DFT results

- Rb2Nb(IO3)6 (R-3): r2SCAN enthalpy of formation -0.83 eV per atom
- Sc2C(01-11) [P-3m1] on Ru4Si3(001) [Pnma]: r2SCAN+rVV10 ideal work of separation (W_sep) 3.10 J m⁻², minimum interfacial distance 1.98 Å, contact potential difference Φ(film) − Φ(substrate) -1.41 eV
- YPdB4 (I4/mmm): r2SCAN Y 4d orbital occupancy per atom 1.8, centre of gravity of the occupied Y 4d states with respect to the Fermi energy -3.83 eV, Pd 4d orbital occupancy per atom 8.9, centre of gravity of the occupied Pd 4d states with respect to the Fermi energy -4.38 eV, B 2p orbital occupancy per atom 2.5, centre of gravity of the occupied B 2p states with respect to the Fermi energy -4.99 eV
- BiTeSe (#12), holes: HSE06 + spin-orbit coupling thermoelectric power (TEP) at 900 K with doping of 1e+18 per cubic centimetre 6 uV/K, thermoelectric power (TEP) at 900 K with doping of 1e+19 per cubic centimetre 41 uV/K, thermoelectric power (TEP) at 900 K with doping of 1e+20 per cubic centimetre 203 uV/K, thermoelectric power (TEP) at 900 K with doping of 1e+21 per cubic centimetre 121 uV/K
- Li2Pt3P (#212), (111)-oriented surface: r2SCAN (remark: on the Li2Pt3P side of (111), with the saddle 0.66 eV below the gas) dissociative adsorption barrier of gas-phase H2O (r2SCAN) 0.00 eV
- RaMn2Bi2 (#139), neutral Bi vacancy, 25-atom cell: PBEsol mean outward displacement of first-shell atoms from the defect site -0.440 Å, maximum displacement of a host atom from its unrelaxed position 0.450 Å
- Ca2BiO2(AsO4) (#36), neutral O vacancy, site 8b at 0.16 0.24 0.34, O-rich: r2SCAN formation energy of the unrelaxed defect 3.74 eV, change in total magnetic moment 0.0 μB
- Y2ScGaN (#123): r2SCAN interband contribution to ε_2 at 0.5 eV 0.01, interband contribution to ε_2 at 0.75 eV 0.41, interband contribution to ε_2 at 1 eV 3.1, interband contribution to ε_2 at 1.25 eV 15, interband contribution to ε_2 at 1.5 eV 21, interband contribution to ε_2 at 2 eV 30
- AlN(10-10) [P63mc] on SnO2(100) [P42/mnm], coincidence cell 2: r2SCAN+rVV10 ideal work of separation (W_sep) 1.93 J m⁻², minimum interfacial distance 1.72 Å, interface dipole Δ -0.677 eV
- TiNi3 (#194), (10-10)-oriented surface, no spin: r2SCAN work function 4.91 eV
- Na2InAlGe4 (Cc), temperature: 300: derived from AMSET without the carriers' screening of phonons (r2SCAN's bands fitted to HSE06's, with spin-orbit coupling), and from the phonons' Boltzmann equation (r2SCAN+rVV10) dimensionless figure of merit at 900 K, optimised over electron concentration, with the phonon thermal conductivity scaled from 300 K 3.37
- Zn4TeSe2S (I-42m): r2SCAN (remark: signs depend on the cell's orientation) piezoelectric strain constant d14 -0.2 pC/N, piezoelectric strain constant d36 -0.4 pC/N
- AgPSe (#62), +0.8% biaxial strain in the (001) plane: MVS DOS near E_F (about ±0.4 eV) 0.109 states/eV per atom
- CrGa (#141): r2SCAN (remark: not the ground state) DOS near E_F (about ±0.2 eV) 0.337 states/eV per atom, spin polarization near the Fermi level -14.95 %, largest local spin magnetic moment μ_spin 3.459 μB
- MoO2(10-1) [P21/c]/AlN(11-20) [P63mc] interface: r2SCAN+rVV10 with HSE06 band edges (remark: this method failed a lab check: a barrier's change between two metals on one substrate) electron barrier height 3.49 eV, hole barrier height 2.16 eV
- KMoO3(IO3) (P21/c), O 1s core level, reference: IrO2, in space group 136: r2SCAN binding energy relative to the valence band maximum 528.18 eV, chemical shift of the core level -1.82 eV, initial-state contribution to the core-level shift -3.17 eV, final-state contribution to the CLS 1.35 eV
- Ni2RhGe (#69): r2SCAN saturation magnetic polarisation J_s 0.24 T, P(E_F) -55 %
- NdB3O6 (C2/c), (100) surface, 7.9 Å film: MACE-MPA-0 (machine-learned potential) surface energy γ 1.14 J m⁻²
- Ti3Rh6Al (P21/m): r2SCAN ρλ product along the least favorable axis 33.0 ×10⁻¹⁶ Ω m²
- Ti5Zn2Ga5 (C2/m): r2SCAN unscreened plasma energy of the conduction electrons 2.23 eV, unscreened plasma energy (minimum over polarisation directions) 1.73 eV, energy of the lowest plasmon mode 16.05 eV, solar absorptance of an opaque sample 46 %, daylight transmission at 10 nm thickness 24 %, width of the hyperbolic frequency range 0.00 eV
- TaN(100)–1L SnSe interface: r2SCAN+rVV10 (remark: the sheet didn't stay whole) out-of-plane spacing between the 2D layer and the electrode 2.77 Å, contact work function 3.16 eV
- Ag2HgSnTe2S2 (#5): HSE06 + spin-orbit coupling equilibrium electron-hole pair density of the undoped crystal at 300 K 3.5e+13 per cm³, equilibrium electron-hole pair density of the undoped crystal at 600 K 3.8e+16 per cm³, equilibrium electron-hole pair density of the undoped crystal at 900 K 5.9e+17 per cm³
- Y4NiMn3O12 (#2): r2SCAN+U site-resolved magnetic moment (Ni) 1.66 μB
- BaCa4Co2N4 (#130): r2SCAN vibrational free energy F_vib at T = 50 K 50 meV per atom, vibrational free energy F_vib at T = 100 K 47 meV per atom, vibrational free energy F_vib at T = 200 K 34 meV per atom, vibrational free energy F_vib at T = 298 K 12 meV per atom, vibrational free energy F_vib at T = 600 K -95 meV per atom, vibrational free energy F_vib at T = 1000 K -294 meV per atom
- magnesium indium telluride (#111): r2SCAN and r2SCAN+rVV10 largest electro-optic tensor element r_ij 6.02 pm/V, maximum n³r 128 pm/V, largest electro-optic n³r normalised to the permittivity along the field 12.0 pm/V
- CuAg2Au (P4mm): r2SCAN L* 89, a* value 5, color parameter b* 18, metric chroma C*_ab 19
- CdIn2TeSSe2 (#1): r2SCAN harmonic average of the effective mass of holes over crystal directions 0.334 m_0, frequency of the highest optical mode at Γ in the computed cell 297.9 cm-1, alloy formation enthalpy from the C2 parent compounds CdIn2S2Se2 and CdIn2Te2Se2 3.752 meV per atom
- La4IrPd (P21/m): r2SCAN unscreened plasma energy of the conduction electrons 3.09 eV, unscreened plasma energy (minimum over polarisation directions) 2.75 eV, energy of the lowest plasmon mode 10.98 eV, Q_LSP (−ε′/ε″) at 633 nm 0.52, solar absorptance of an opaque sample 39 %, daylight transmission at 10 nm thickness 35 %
- Ti5Al2Sn (#139): r2SCAN enthalpy of formation -0.38 eV per atom
- Tl2CuPdF6 (#139): r2SCAN shifted to the HSE06 gap long-wavelength index of refraction 1.99, high-frequency dielectric constant 3.98, n at 589 nm 2.10, birefringence in the long-wavelength limit 0.077, birefringence (λ = 589 nm) 0.103, ν_d 10
- AuGaO2 (#166): r2SCAN avg. Bader charge (Au) 0.44 e, avg. Bader charge (Ga) 1.99 e, avg. Bader charge (O) -1.22 e
- BaZn2(BO3)2 (#19): r2SCAN electric field gradient V_zz at Ba 8.33 ×10²¹ V/m², η_Q(Ba) 0.22, Ba NQCC (absolute value) 47.5 MHz, maximum barium nuclear quadrupole resonance (NQR) frequency 24.0 MHz